Simulation summary

## Zr2GeSiO8 in I-4
r2SCAN results
volume of the conventional unit cell: 244.6 Å³
number of formula units Z: 2

## Ta$_{2}$YN$_{4}$ in Cmcm
r2SCAN results
volume of the conventional unit cell (28 atoms): 326.8 Å³
volume per atom: 11.67 Å³

## AlZn$_{2}$CaSi in Imm2
r2SCAN-L results
volume of the conventional unit cell (10 atoms): 181.2 Å³
volume per atom: 18.12 Å³

## WTi in Cmmm
PBE results
volume of the conventional unit cell: 64.68 Å³
number of formula units Z: 2

## GaCo$_{2}$Li$_{3}$O$_{6}$ in P$\bar{3}$m1
r2SCAN+U results
volume of the conventional unit cell (12 atoms): 98.76 Å³

## Sn$_{2}$In$_{2}$Li$_{2}$Sb$_{3}$As in Fmm2
SevenNet-l3i5 (machine-learned potential) results
volume of the conventional unit cell: 1233 Å³
number of atoms in the cell: 40

## ScGaNb2O8 in P-1
CHGNet 0.3.0+D3(BJ) (machine-learned potential) results
volume of the conventional unit cell: 272.3 Å³
number of formula units Z: 2

## ScAuF6 in R-3
r2SCAN results
volume of the conventional unit cell (hexagonal axes, 24 atoms): 342.9 Å³
volume per atom: 14.29 Å³

## HfCa$_{2}$Se$_{4}$ in I4/mmm
OFR2 results
volume of the conventional unit cell: 379.8 Å³
number of formula units Z: 2

## Fe2CoNi in P3m1
EAM (force field) results
volume of the conventional unit cell (Z = 1): 45.36 Å³
volume per atom: 11.34 Å³

## MgY$_{2}$Se$_{4}$ spinel
r2SCAN+rVV10 results
volume of the conventional unit cell: 1556 Å³
number of atoms in the cell: 56
volume per atom: 27.79 Å³

## MgTa in P4/nmm
r2SCAN results
volume of the conventional unit cell: 814.0 Å³
number of formula units Z: 20

## Ga$_{3}$Ag$_{2}$ in P$\bar{3}$m1
MACE-MPA-0 (machine-learned potential) results
volume of the conventional unit cell (Z = 1): 98.23 Å³

## Ga$_{3}$In$_{2}$As$_{3}$Sb$_{2}$ in R3m
PET-OMat-S (machine-learned potential) results
volume of the conventional unit cell (hexagonal axes, 30 atoms): 862.4 Å³

## InTi$_{4}$N$_{2}$S in P$\bar{6}$m2
HSEsol results
volume of the conventional unit cell (Z = 1): 101.9 Å³

## Pt$_{3}$Si$_{2}$ in Cmcm
r2SCAN results
volume of the conventional unit cell: 299.8 Å³
number of formula units Z: 4